r2SCAN+rVV10 run on Zr2Sb2S7 in Imm2 finished: nearest neighbours (Sb–S) = 2.49 Å, nearest neighbours (Zr–S) = 2.50 Å
DFT-r2SCAN run on ordered Zr0.5Ti1.5C in P-3m1, no. 164 finished: nearest neighbours (Ti–C) = 2.12 Å, nearest neighbours (Zr–C) = 2.27 Å
DFT-r2SCAN run on lead oxymolybdate in C2/m, no. 12 finished: nearest neighbours (Mo–O) = 1.76 Å, nearest neighbours (Pb–O) = 2.31 Å
DFT-r2SCAN run on silver(I) metaphosphate in P2_1/c, no. 14 finished: nearest neighbours (P–O) = 1.49 Å, nearest neighbours (Ag–O) = 2.37 Å
DFT-r2SCAN run on NdAu2Ge2 in I4/mmm finished: nearest neighbours (Ge–Ge) = 2.44 Å, nearest neighbours (Au–Ge) = 2.61 Å, nearest neighbours (Nd–Ge) = 3.34 Å
DFT-r2SCAN run on Cu2CoSc4 in Cmmm, no. 65 finished: nearest neighbours (Sc–Cu) = 2.66 Å, nearest neighbours (Sc–Co) = 2.74 Å
DFT-r2SCAN run on HfTi2Mo in Immm finished: nearest neighbours (Ti–Mo) = 2.62 Å, nearest neighbours (Hf–Mo) = 2.86 Å
DFT-r2SCAN run on RuMgP in P-62m, no. 189 finished: nearest neighbours (Ru–P) = 2.38 Å, nearest neighbours (Mg–P) = 2.62 Å
r2SCAN+rVV10 run on NpIn2TlI6 in R3, no. 146 finished: nearest neighbours (Np–I) = 3.10 Å, nearest neighbours (Tl–I) = 3.41 Å, nearest neighbours (In–I) = 3.42 Å
DFT-r2SCAN run on FrLiNd2O4 in Cmcm finished: nearest neighbours (Li–O) = 1.99 Å, nearest neighbours (Nd–O) = 2.34 Å, nearest neighbours (Fr–O) = 3.22 Å
DFT-r2SCAN run on Pt8Al2Ge in C2/m finished: nearest neighbours (Pt–Ge) = 2.47 Å, nearest neighbours (Pt–Al) = 2.52 Å
r2SCAN+U+rVV10 run on TiRb2Br5 in Pmmm, no. 47 finished: nearest neighbours (Ti–Br) = 2.57 Å, nearest neighbours (Rb–Br) = 3.68 Å
DFT-r2SCAN run on Ba4NaB3N6 in Im-3m, no. 229 finished: nearest neighbours (B–N) = 1.35 Å, nearest neighbours (Na–N) = 2.61 Å, nearest neighbours (Ba–N) = 2.87 Å
DFT-r2SCAN run on Ti2Na5F13 in C2/m, no. 12 finished: nearest neighbours (Ti–F) = 1.91 Å, nearest neighbours (Na–F) = 2.26 Å
r2SCAN+rVV10 run on HfCs2Br4Cl2 in C2/m, no. 12 finished: nearest neighbours (Hf–Cl) = 2.44 Å, nearest neighbours (Hf–Br) = 2.62 Å, nearest neighbours (Cs–Br) = 3.68 Å
DFT-r2SCAN run on U2Mo3Si4 in P21/c finished: nearest neighbours (Si–Si) = 2.51 Å, nearest neighbours (Mo–Si) = 2.53 Å, nearest neighbours (U–Si) = 2.82 Å